When half-Heusler HfIrSb is calculated with PBEsol, the lowest zone-centre optic mode frequency (negative when imaginary) is 163.6 cm^-1, the average linear thermal expansion coefficient at 300 K is 6.283 ×10⁻⁶ K⁻¹, the Grüneisen parameter at 300 K is 1.674, the Cp at 300 K is 72.33 J/(mol K) and the S_298.15 is 106.89 J/(mol K). When W2Co (Fmmm) is calculated with PET-OMAD-S (machine-learned potential), the lowest zone-centre optic mode frequency (negative when imaginary) is 102.3 cm^-1, the average linear thermal expansion coefficient at 300 K is 6.256 ×10⁻⁶ K⁻¹, the Grüneisen parameter at 300 K is 1.952, the Cp at 300 K is 71.46 J/(mol K) and the S_298.15 is 98.61 J/(mol K).